Computed values

* In$_2$AlP$_3$ in I-4m2: PET-OMat-S (machine-learned potential) volume of the unit cell 292.5 Å³, number of atoms in the cell 12
* ZnInAlO$_4$ in Imma: r²SCAN volume of the unit cell 309.7 Å³, number of formula units Z 4, volume per atom 11.06 Å³